First-principles data

A random alloy of Ba3Nb1.5As0.5O8 in R-3m, no. 166 was studied in HSE06, where its theoretical band gap with spin-orbit coupling equals 6.24 eV.
the Hf-Pd-Cu compound Hf2Pd3Cu3 in R32, no. 155 was studied in r2SCAN, where its theoretical band gap with spin-orbit coupling equals 0.00 eV.
Within r2SCAN, As1 Sc1 Te1 in P4/nmm, no. 129 is found to have a theoretical band gap with spin-orbit coupling of 0.00 eV.
Within r2SCAN, La4 Sb1 Si1 in C2/c, no. 15 is found to have a theoretical band gap with spin-orbit coupling of 0.00 eV.